compound; space group; method; ε1 at 633 nm; ε″(633 nm)
ordered Sr0.5Ca2.5Mg2; P4/mmm, No. 123; DFT (r2SCAN); -6.8; 7.6